Calculated properties

DFT (r2SCAN) gives ordered Ba0.5Sr1.5SiO4 (P-1, no. 2) a unit cell volume (28 atoms) of 402.4 Å³ and a volume per atom of 14.37 Å³. rev-vdW-DF2 predicts that AlB2-type ZrB2 has a unit cell volume of 30.90 Å³, a number of formula units Z of 1 and a volume per atom of 10.30 Å³.